Computed values

At the LDA level, monoclinic MgPb3S4 (C2/m) (+2% biaxial strain in the (001) plane, other dimensions held) shows a directional harmonic mean hole mass ⟨1/mh*⟩⁻¹ of 0.246 m₀. At the r²SCAN level, orthorhombic AuNaSe (Cmcm) shows a directional harmonic mean hole mass ⟨1/mh*⟩⁻¹ of 0.707 m₀. According to rev-vdW-DF2, ZnSn2O3 (P4mm) has a directional harmonic mean hole mass ⟨1/mh*⟩⁻¹ of 0.850 m₀. According to LMBJ, tetragonal Cu2MoTe4 (I-42m) has a directional harmonic mean hole mass ⟨1/mh*⟩⁻¹ of 0.422 m₀. According to r²SCAN, hexagonal NiO3Sr (P63/mmc) (+1.5% uniaxial strain along [1-100]) (remark: doubtful) has a directional harmonic mean hole mass ⟨1/mh*⟩⁻¹ of 3.757 m₀. At the PBEsol level, hexagonal C3Ga3Sc (P63/mmc) shows a directional harmonic mean hole mass ⟨1/mh*⟩⁻¹ of 0.345 m₀, a shear modulus (VRH average) of 127.1 GPa, a Young's modulus E in the Hill approximation of 303.2 GPa, an elastic stiffness constant C11 of 388.0 GPa and an elastic stiffness constant C12 of 104.5 GPa. At the r2SCAN+D3(BJ) level, Mg3Te2Se (Immm) shows a directional harmonic mean hole mass ⟨1/mh*⟩⁻¹ of 0.504 m₀. At the AM05 level, Mg4Ti2SiGeN8 (Pm) shows a directional harmonic mean hole mass ⟨1/mh*⟩⁻¹ of 1.500 m₀.